First-principles data

Boltzmann equation in r2SCAN run on AgIn3As2Se2 (P-4m2, no. 115) (remark: without scattering by electrons) finished: ratio of maximum to minimum directional lattice thermal conductivity at 300 K from the Boltzmann transport equation with the r2SCAN functional = 2.15, minimum over directions of the lattice thermal conductivity κl at 300 K from r2SCAN Boltzmann transport = 1.20 W/(m·K), directionally averaged lattice thermal conductivity κL at 300 K from the r2SCAN phonon BTE = 2.13 W/(m·K)
Boltzmann equation in r2SCAN run on MgMnTe2 (P-4m2, no. 115) (remark: without scattering by spins) finished: ratio of maximum to minimum directional lattice thermal conductivity at 300 K from the Boltzmann transport equation with the r2SCAN functional = 1.08, minimum over directions of the lattice thermal conductivity κl at 300 K from r2SCAN Boltzmann transport = 12.20 W/(m·K), directionally averaged lattice thermal conductivity κL at 300 K from the r2SCAN phonon BTE = 12.51 W/(m·K)